Calculated properties

Formula	Symmetry	System	Theory	Remark	Result
tetragonal Sr2InTaO6	I4/m, no. 87	hole carriers	HSE06 + SOC	-	highest power factor over relaxation time (300 K) 40 ×10¹⁰ W/(m K² s); highest power factor over relaxation time (600 K) 49 ×10¹⁰ W/(m K² s); highest power factor over relaxation time (900 K) 52 ×10¹⁰ W/(m K² s)
Cs2AgF5	P4/mmm	-	r²SCAN	-	volume 22.3 Å³ per atom
triclinic ZrV2S5	P-1, no. 2	-	r2SCAN+rVV10	-	volume 19.1 Å³ per atom
GaSCl	R3m	-	r2SCAN+D3(BJ)	doubtful: two programs disagree under rev-vdW-DF2	lattice thermal conductivity along the c axis at 300 K 1.569 W/(m K)
monoclinic CoPtSe4	C2/m, no. 12	-	r2SCAN+rVV10	-	states at Fermi level with spin-orbit coupling 0.25 per eV per atom
monoclinic Cs2La2PaS6	C2/m, no. 12	-	r2SCAN+rVV10	-	mean electron mass 2.20 electron masses
triclinic KVBr4	P-1, no. 2	-	r2SCAN+U+rVV10	-	energy of formation -1.31 eV per atom
rhombohedral iron(III) fluoride	R-3c, no. 167	-	r2SCAN+U	-	net moment 0.00 μB per atom
monoclinic CsLiZnCl4	P21/m, no. 11	-	r2SCAN+rVV10	-	mean Bader charge (Cs) 0.88 e; mean Bader charge (Li) 0.91 e; mean Bader charge (Zn) 1.15 e; mean Bader charge (Cl) -0.74 e
monoclinic C11H13CuNO6	P21, no. 4	-	r2SCAN+rVV10	-	magnetisation 0.039 T
Hf2O(PO4)2	Cmce	at 300 K	r²SCAN	-	cubic forces at classical thermal displacements percent of harmonic 12; four phonon percent of heat carrying phonons scattering 13; tunnelling percent of conductivity 6
tetragonal SrRu2Sb2	I4/mmm, no. 139	-	r²SCAN	-	unscreened plasma energy of free electrons 3.41 eV; least unscreened plasma energy over polarisations 2.99 eV; lowest plasmon 11.93 eV; sunlight absorbed by an opaque piece 53 %; daylight through a 10 nm film 30 %; width of hyperbolic range 0.00 eV